| Crystal | Space group | Theory | Result |
|---|---|---|---|
| monoclinic AlPSe₄ | #15 | r2SCAN+rVV10 shifted to the HSE06 gap | refractive index n (λ → ∞) 2.33; high-frequency relative permittivity 5.45; optical constant n at 589 nm 2.48; birefringence in the long-wavelength limit 0.233; double refraction for 589 nm light 0.259; direct absorption edge (α = 1 μm⁻¹) 2.67 eV |
| tetragonal Ru₄CaB₄ | #86 | r²SCAN | elastic tensor component C11 288 GPa; elastic tensor component C12 174 GPa; elastic tensor component C13 185 GPa; elastic tensor component C33 416 GPa; elastic tensor component C44 105 GPa; elastic tensor component C66 81.7 GPa |
| orthorhombic YLaC | #59 | r2SCAN+rVV10 | unscreened Drude plasma frequency ħω_p 2.68 eV; minimum unscreened plasma energy over polarizations 1.83 eV; lowest bulk plasmon energy 5.31 eV; solar-weighted absorptance of an optically thick sample 57 %; daylight transmission at 10 nm thickness 35 %; hyperbolic window width 0.00 eV |
| trigonal Ga₂Co₄Nb₃ | #164 | r²SCAN | average interband contribution to Im(ε) in the 800–2500 nm range 29 |
| orthorhombic InScBa₂S₅ | #36 | r2SCAN+rVV10 and r2SCAN | longitudinal piezoelectric e constant maximised over direction 0.26 C/m2; effective d33 along the optimum direction 3.7 pC/N; maximum shear piezoelectric coefficient d 5.8 pC/N; magnitude of the hydrostatic piezoelectric coefficient dh 3.8 pC/N; longitudinal piezoelectric g constant maximised over direction 32.3 mV m/N; (k_t²)_max 0.7 % |
| Ni5Pt2Ga2 | C2/m | r²SCAN | net spin magnetic moment including spin–orbit interaction 2.14 μB per formula unit |
| monoclinic Mn₄Pm₃CaO₁₂ | #6 | r2SCAN+U | minimum manganese–oxygen bond distance d_min 1.95 Å; minimum calcium–oxygen bond distance d_min 2.34 Å; minimum promethium–oxygen bond distance d_min 2.35 Å |
| monoclinic NiBeGe₂O₆ | #15 | r2SCAN+U | per-atom electron population of the occupied O(2p) states 5.1; barycentre of the filled part of the O 2p band referenced to the valence band edge Ev -2.88 eV |